First-principles data

Formula & Symmetry & Functional & Result \\
\hline
CdGeN$_{2}$ & I$\bar{4}$2d & CAM-B3LYP & conventional cell volume (Z = 4) 207.9 Å³ \\
2H-Ge & - & Tersoff (force field) & conventional cell volume (4 atoms) 90.51 Å³ \\
MoAlB$_{4}$ & Immm & hybrid DFT (HSE06) & conventional cell volume (Z = 2) 101.6 Å³ \\
Zr$_{4}$CrN$_{5}$ & Immm & PET-OMat-S (machine-learned potential) & conventional cell volume 231.7 Å³; number of atoms in the cell 20 \\
InGa$_{2}$AlAs$_{4}$ & P$\bar{4}$2m & DFT (LDA) & conventional cell volume 187.6 Å³; number of formula units Z 1 \\
TiMoS$_{2}$Te$_{2}$ & P3m1 & rev-vdW-DF2 & conventional cell volume (6 atoms) 132.0 Å³; volume per atom 22.00 Å³ \\
SrMg2H6 & P-31m & DFT (r2SCAN) & conventional cell volume 116.9 Å³; number of atoms in the cell 9 \\
Mg$_{2}$Ni$_{7}$P$_{4}$ & Pmn2$_{1}$ & DFT (r2SCAN) & conventional cell volume 321.9 Å³; number of formula units Z 2 \\
Ni$_{5}$Si$_{2}$ & C2/c & DFT (r2SCAN) & conventional cell volume (28 atoms) 303.3 Å³ \\
Li$_{3}$CrH$_{2}$O$_{2}$ & Cmmm & DFT (r2SCAN) & conventional cell volume (Z = 2) 128.0 Å³ \\
FePtCoNi$_{5}$ & P4/mmm & SevenNet-0 (machine-learned potential) & conventional cell volume (8 atoms) 93.14 Å³ \\
Ba2OTe & R-3m & r2SCAN+rVV10 & conventional cell volume (hexagonal axes, Z = 3) 364.4 Å³; volume per atom 30.37 Å³ \\
TiSn$_{3}$S$_{4}$Te$_{3}$Se & Cm & DFT (r2SCAN) & conventional cell volume (Z = 2) 650.6 Å³ \\
IrNiSi & F$\bar{4}$3m & DFT (r2SCAN) & conventional cell volume 166.9 Å³; number of formula units Z 4 \\
InAg & P4/mmm & DFT-PBE & conventional cell volume 42.59 Å³; number of formula units Z 1; volume per atom 21.30 Å³ \\
SrFe$_{2}$Ga$_{3}$ & Cmcm & DFT (r2SCAN) & conventional cell volume (24 atoms) 436.1 Å³ \\
TlCu$_{2}$S$_{2}$ & I4/mmm & r2SCAN+rVV10 & conventional cell volume (10 atoms) 187.6 Å³; volume per atom 18.76 Å³ \\
Ir$_{4}$Cu$_{3}$Al & I4/mmm & DFT (r2SCAN) & conventional cell volume 208.6 Å³; number of formula units Z 2 \\
Au4Ag & R-3m & DFT-PBE & conventional cell volume (hexagonal axes, Z = 3) 268.2 Å³ \\
Cd$_{5}$ZnO$_{6}$ & P$\bar{4}$m2 & DFT (r2SCAN) & conventional cell volume 227.5 Å³; number of atoms in the cell 12; volume per atom 18.96 Å³ \\
GaSb4P2As3 & R3m & PET-OMat-S (machine-learned potential) & conventional cell volume (hexagonal axes) 997.3 Å³; number of atoms in the cell 30; volume per atom 33.24 Å³ \\
BiO(NO$_{3}$) & Aem2 & vdW-DF-cx & conventional cell volume (24 atoms) 333.4 Å³ \\
Ag2CdSiS2Se2 & Fmm2 & hybrid DFT (HSE06) & conventional cell volume 772.5 Å³; number of formula units Z 4 \\
InBiTe2 & Cm & DFT-PBEsol & conventional cell volume (8 atoms) 264.9 Å³; volume per atom 33.11 Å³ \\